Simulation summary

We ran DFT-r2SCAN on the (001) face of SrCu2O3 (strontium copper oxide) in Cmmm (terminated by a half-occupied layer of Sr over Cu2O3) and found that its surface energy γ is 0.84 J/m^2.
When berndtite (S2Sn) in P-3m1 is calculated with r2SCAN+D4, the volume per atom is 23.3 Å3/atom.
We ran r2SCAN+SOC on Mo2WH3 (molybdenum tungsten hydride) in Cmcm and found that its formation enthalpy is 0.07 eV per atom.
When RbTlSe (rubidium thallium selenide) in P21/m is calculated with r2SCAN+rVV10, the formation enthalpy is -0.87 eV per atom.
When InSSbTe2 in Cm is calculated with DFT (LDA), the volume per atom is 28.2 Å3/atom.
We ran DFT-r2SCAN on NiRh9Pt2 in P4/mmm and found that its magnitude of the Ni spin magnetic moment with spin-orbit coupling is 1.03 Bohr magnetons and its net spin magnetisation including spin-orbit coupling is 2.86 μB per formula unit.
We ran DFT-r2SCAN on ordered Sr0.75Ca0.25 in Pm-3m and found that its net spin moment is 0.19 μB/atom.
We ran DFT-r2SCAN on As3Cs4PSi2 in Cm and found that its CBM effective mass is 0.60 m0.
When YFeNi in Imma is calculated with DFT-r2SCAN, the C11 is 168 GPa, the C12 is 56.6 GPa, the C13 is 94.0 GPa, the C22 is 178 GPa, the C23 is 55.3 GPa and the C33 is 168 GPa.
When Si on Al's site in amorphous MgAl2O4 (mean over sites) is calculated with DFT-HSE06 (remark: this method failed its lab check; a learned potential made the glass; only 2 of 6 sites gave a value), the Hubbard correlation energy U_eff of the center with charge 0 is -0.91 eV.
We ran r2SCAN+SOC on intermetallic V2Co3Ni3 in Pmmm and found that its orbital magnetic moment of vanadium with spins along the b axis is -0.015 Bohr magnetons and its vanadium orbital moment m_orb for S ∥ a is -0.014 Bohr magnetons.
When In2BiTe in R-3m is calculated with MACE-MPA-0 (machine-learned potential), the bulk modulus B is 39 GPa.
We ran DFT-r2SCAN on B8C4ScTi3V4W4 in Pmm2 and found that its W_ad on MgO(001) (r2SCAN) is 2.23 J/m^2.
When Ba3V2O3S4 in P63 is calculated with DFT-r2SCAN, the direction-averaged coefficient of linear thermal expansion (CLTE) at 300 K is 14.8 ×10⁻⁶ K⁻¹, the average linear CTE (300–1000 K) is 15.5 ×10⁻⁶ K⁻¹, the direction-averaged linear thermal expansivity at 300 K from a full quasi-harmonic calculation is 16.0 ×10⁻⁶ K⁻¹, the thermodynamic Gruneisen parameter (300 K) is 1.34, the (∂P/∂T)_V at 300 K is 2.1 MPa/K and the relative volume increase due to zero-point motion is 0.57 % of volume.
When intermetallic Mg3Sn4 in R-3m is calculated with DFT-r2SCAN, the ρλ product along the least favorable axis is 8.84 ×10⁻¹⁶ Ω m².
We ran DFT-PBEsol on Cr2AlC MAX phase in P63/mmc and found that its ρ_calc is 5.51 g/cm3, its decomposition energy (negative if stable) is -48 meV per atom and its DOS at E_F is 0.73 per eV per atom. Measurements on Cr2AlC (P63/mmc) find a density of 5.24 g/cm³ (211 MAX phase).
When the (100) face of intermetallic VCr8 in I4/mmm (17.0 Å thick film) is calculated with DFT-PBEsol (remark: doubtful: a missing or small moment may come from starting with too little spin, or none), the work function φ is 4.35 eV.
We ran r2SCAN+rVV10 on a bilayer with Cu2WS4 on top of In2Se3-tet and found that its E_b is 11.5 meV/Å², its interfacial distance is 3.33 Å and its interlayer dipole step is 0.0382 eV.
We ran r2SCAN+D3(BJ) on Bi2Te3-type In2Te3 in R-3m (-1.2% axial strain in the [0001] direction) and found that its cell length a is 4.276 Å, its c-axis length is 29.06 Å, its ρ_calc is 6.632 g/cm3, its average nearest-neighbour interatomic distance is 2.931 Å, its shortest In nearest-neighbour distance is 2.879 Å and its d_max from In to its first coordination shell is 3.141 Å. As measured, In2Te3 (tetradymite type, R-3m) has a = 4.27, c = 29.65 Å (high-pressure phase). As measured, unstrained In2Te3 (cubic, F-43m) has a density of 5.75 g/cm³ (298 K).
We ran DFT-r2SCAN on Y4NiSb in P21/m and found that its ρλ product along the least favorable axis is 45.0 ×10⁻¹⁶ Ω m² and its spin polarization of the current is 20 %.
When intermetallic Nb4Ir3Rh in Pmmm is calculated with DFT-r2SCAN, the formation enthalpy is -0.56 eV per atom.
When HfPd8Sb2 in Immm is calculated with DFT-r2SCAN, the imaginary dielectric function ε_2 (interband only) at 0.5 eV is 71, the imaginary dielectric function ε_2 (interband only) at 0.75 eV is 41, the imaginary dielectric function ε_2 (interband only) at 1 eV is 36, the imaginary dielectric function ε_2 (interband only) at 1.25 eV is 29, the imaginary dielectric function ε_2 (interband only) at 1.5 eV is 29 and the imaginary dielectric function ε_2 (interband only) at 2 eV is 21.
When Li2GdYF8 (lithium gadolinium yttrium fluoride) in I-4 is calculated with r2SCAN shifted to the HSE06 gap, the direct absorption edge (α = 1 μm⁻¹) is 10.18 eV, the calculated absorption onset relative to the band gap is 0.04 eV, the direct absorption edge (α = 10 μm⁻¹) is 11.72 eV, the absorption coefficient at 589 nm from direct transitions is 0.00 per μm and the maximum theoretical PV efficiency for a 0.5-micrometer-thick absorber (direct absorption only) is 0.0 %.
We ran r2SCAN+SOC on negative charge carriers (e⁻) in Ag2Ba2PSb in P-6m2 (remark: The undoped crystal's own electrons and holes change the coefficient by 10 μV/K or more up to 10¹⁸ per cm³ at 300 K, up to 10²⁰ at 600 K and up to 10²⁰ at 900 K, and the second set's often at heavier doping and lower temperature too. Those values, of which some even have their sign reversed, hang on the gap, and on giving electrons and holes the same relaxation time. r2SCAN usually makes a gap too narrow. HSE06 gives these bands a gap of 0.38 eV) and found that its Seebeck coefficient α for a doping density of 1e+18/cm³ at 600 K is -7 μV K⁻¹, its Seebeck coefficient α for a doping density of 1e+19/cm³ at 600 K is -132 μV K⁻¹, its Seebeck coefficient α for a doping density of 1e+20/cm³ at 600 K is -237 μV K⁻¹ and its Seebeck coefficient α for a doping density of 1e+21/cm³ at 600 K is -113 μV K⁻¹.